Computed values

barium strontium ruthenium oxide (Ba3SrRu2O9) (P-3m1, trigonal) by r²SCAN (remark: doubtful: the cell isn't fully relaxed; other calculations of this phase find no net moment) → magnetic moment per formula unit 6.0 μB
WSiP3 (P63/mmc) by rev-vdW-DF2 → magnetic moment per formula unit 0.00 μB
molybdenum technetium phosphide (MoTcP2) (P6_3/mmc, hexagonal) by r²SCAN → magnetic moment per formula unit 0.00 μB
CsHgSbSe3 (Cmcm, orthorhombic) by r²SCAN → magnetic moment per formula unit 0.00 μB